Calculated properties

At the hybrid DFT (HSE06) level, Sc12Al11AsN24 (space group Pm) shows a unit cell volume (Z = 1) of 581.8 Å³ and a volume per atom of 12.12 Å³.
According to DFT (PBEsol), AlGa2BNP3 (space group Pm) has a unit cell volume of 124.2 Å³ and a number of formula units Z of 1.